First-principles data

1. triclinic Ag₂AsO₆Ru [P1, #1]: DFT (r2SCAN) unit cell volume (Z = 1) 124.0 Å³, volume per atom 12.40 Å³
2. Ta3NbP4 [C2]: MACE-MPA-0 (machine-learned potential) cell volume (16 atoms) 247.8 Å³, volume per atom 15.49 Å³
3. rhombohedral InN₅Si₂Ti₂ [R3̄m, #166]: r2SCAN+rVV10 volume of the unit cell (hexagonal axes) 361.5 Å³, number of formula units Z 3, volume per atom 12.05 Å³
4. B2 FeRh [Pm-3m]: DFT (PBEsol) cell volume V 26.05 Å³, number of atoms in the cell 2
5. trigonal CGe₂Hf₄N [P3̄m1, #164]: DFT (r2SCAN) volume of the conventional unit cell (8 atoms) 123.9 Å³, volume per atom 15.49 Å³
6. tetragonal FeO₅Ra₃ [I422, #97]: DFT (r2SCAN) volume of the conventional unit cell 677.5 Å³, number of atoms in the cell 36
7. chalcopyrite CuInSe₂ [I4̄2d, #122]: DFT (r2SCAN) unit cell volume 393.1 Å³, number of formula units Z 4
8. BaZnO2 [P3121]: PET-OMat-S+D3(BJ) (machine-learned potential) unit cell volume (12 atoms) 206.0 Å³, volume per atom 17.17 Å³
9. tetragonal CsI₃Pb [P4/mmm, #123]: r2SCAN+rVV10 unit cell volume 225.6 Å³, number of formula units Z 1, volume per atom 45.12 Å³
10. NbSe [Pm-3m]: DFT (PBEsol) unit-cell volume 124.2 Å³, number of atoms in the cell 6, volume per atom 20.69 Å³
11. β-PtO2 [Pnnm]: DFT (r2SCAN) unit cell volume (6 atoms) 64.38 Å³
12. rocksalt CeS: DFT (PBEsol) unit cell volume 175.8 Å³, number of atoms in the cell 8
13. tetragonal As₃CuZr₂ [P4̄m2, #115]: N12 cell volume V (Z = 1) 104.9 Å³
14. hexagonal Al₃Pt [P6₃/mmc, #194]: DFT (LDA) unit-cell volume 124.4 Å³, number of formula units Z 2
15. rhombohedral InO₆Y₃ [R3̄, #148]: DFT (r2SCAN) unit cell volume (hexagonal axes) 868.2 Å³, number of atoms in the cell 60
16. triclinic O₃₀Sr₁₄ [P1̄, #2]: DFT (r2SCAN) unit cell volume 653.0 Å³, number of atoms in the cell 44, volume per atom 14.84 Å³